Q: What does PBE give for Ge2TeS in P4/mmm?
A: The unit cell volume is 95.99 Å³, the number of formula units Z is 1 and the volume per atom is 24.00 Å³.

Q: What does PET-OMAD-S (machine-learned potential) give for CsN2 in I4/mmm?
A: The unit cell volume (6 atoms) is 152.4 Å³ and the volume per atom is 25.39 Å³.

Task: estimate the r2SCAN+rVV10 result for cesium hexafluorotantalate(V) (CsTaF6) in R-3.
Answer: unit cell volume (hexagonal axes, Z = 3) 413.3 Å³

Task: estimate the SevenNet-0 (machine-learned potential) result for Li2VScO4 in P2/m.
Answer: unit cell volume 79.63 Å³ and number of atoms in the cell 8

Q: What does GFN1-xTB (tight binding) give for W8Re in I4/mmm?
A: The unit cell volume is 305.9 Å³ and the number of atoms in the cell is 18.

Task: estimate the PET-MAD-S 1.6+D3(BJ) (machine-learned potential) result for Cs7RbPb2Cl12 in R32.
Answer: unit cell volume (hexagonal axes) 2430 Å³ and number of atoms in the cell 66

Task: estimate the r²SCAN result for K3Na2F6 in C2/m.
Answer: unit cell volume 379.7 Å³ and number of formula units Z 2

Q: What does LDA give for In4Bi3N in P-43m?
A: The unit cell volume is 237.5 Å³ and the number of atoms in the cell is 8.

Q: What does SevenNet-l3i5 (machine-learned potential) give for Pb2Sn2CdTe5 in P3m1?
A: The unit cell volume is 351.0 Å³ and the number of atoms in the cell is 10.

Task: estimate the HSE06 result for SrErIr4 in F-43m.
Answer: unit cell volume 434.9 Å³ and number of formula units Z 4

Task: estimate the HSE06 result for UPO in P4/nmm (remark: doubtful).
Answer: unit cell volume (Z = 2) 92.04 Å³

Task: estimate the PBEsol result for A15 Cr3Ru.
Answer: unit cell volume 95.52 Å³ and number of formula units Z 2

Task: estimate the WC result for HfNbMo2C2 in P3m1.
Answer: unit cell volume 80.87 Å³ and number of atoms in the cell 6

Task: estimate the r2SCAN+rVV10 result for K2Hg3Cd3PoTe6 in P-6.
Answer: unit cell volume 507.4 Å³, number of formula units Z 1 and volume per atom 33.83 Å³

Q: What does r²SCAN give for Au5GeSb in P4/mmm?
A: The unit cell volume is 136.5 Å³ and the number of formula units Z is 1.

Q: What does HSEsol give for Cu2PdCl4 in P-1?
A: The unit cell volume (Z = 1) is 143.5 Å³.

Q: What does r²SCAN give for HfCoSn in P-62m?
A: The unit cell volume (Z = 3) is 155.1 Å³ and the volume per atom is 17.23 Å³.

Task: estimate the PBEsol result for VTaO4 in P2/c.
Answer: unit cell volume 128.6 Å³ and number of atoms in the cell 12

Task: estimate the r2SCAN+U result for NiZrF6 in R-3.
Answer: unit cell volume (hexagonal axes) 345.4 Å³ and number of formula units Z 3

Q: What does LDA give for VWRh6 in P4/mmm?
A: The unit cell volume (8 atoms) is 107.1 Å³.

Task: estimate the r2SCAN+rVV10 result for hydrogen fluoride (HF) in Cmcm.
Answer: unit cell volume (Z = 4) 66.40 Å³

Q: What does PBEsol give for PdNi in P-6m2?
A: The unit cell volume is 25.59 Å³ and the number of atoms in the cell is 2.

Task: estimate the PBEsol result for MgCdPb2P4 in I-4.
Answer: unit cell volume (16 atoms) 421.7 Å³

Q: What does r2SCAN+rVV10 give for Y5Al2Sb2 in Cmce?
A: The unit cell volume (Z = 4) is 982.1 Å³ and the volume per atom is 27.28 Å³.

Q: What does r²SCAN give for BaCa2V2O8 in R-3?
A: The unit cell volume (hexagonal axes) is 531.6 Å³ and the number of atoms in the cell is 39.

Task: estimate the OFR2 result for B2 lead(II) telluride.
Answer: unit cell volume (2 atoms) 60.58 Å³

Q: What does r2SCAN+D3(BJ) give for Al3N2P in Amm2?
A: The unit cell volume is 434.9 Å³, the number of formula units Z is 4 and the volume per atom is 18.12 Å³.

Q: What does PBEsol give for PbGe2Te2Se in P1?
A: The unit cell volume (12 atoms) is 330.6 Å³.

Task: estimate the r²SCAN result for WRu4Al3 in I4/mmm.
Answer: unit cell volume 218.6 Å³, number of formula units Z 2 and volume per atom 13.66 Å³

Q: What does PBEsol give for Mn2CuSSe2 in P3m1?
A: The unit cell volume (Z = 1) is 98.83 Å³.

Task: estimate the r²SCAN result for HfZr2Ir3 in Immm.
Answer: unit cell volume 216.8 Å³ and number of formula units Z 2

Task: estimate the PET-OMAD-S (machine-learned potential) result for TaPd2Al in P4/mmm.
Answer: unit cell volume 59.47 Å³, number of atoms in the cell 4 and volume per atom 14.87 Å³